First-principles data

At the r2SCAN+rVV10 shifted to the HSE06 gap level, RbHgF [P4/nmm] shows a n(0) of 2.47, a high-frequency dielectric constant ε_∞ of 6.10, a n at 589 nm of 3.17, a long-wavelength birefringence of 0.625, a birefringence (λ = 589 nm) of 1.437 and an optical absorption edge at 1 μm⁻¹ (direct transitions only) of 1.94 eV.

According to HSE06+BSE, Cs3SbF6 [R3, rhombohedral] has an E_b (lowest direct exciton) of 1.696 eV, an optical gap (lowest bright exciton) of 4.259 eV and a refractive index n at 589 nm with electron-hole interaction of 1.668.

At the r²SCAN level, CuAl3As2Se2 [P-4m2] shows an E_form of -0.68 eV/atom.

At the GGA-PBEsol level, In3Au2Sb3P2 [C2/m, monoclinic] shows a mean atomic volume of 22.7 Å^3/atom.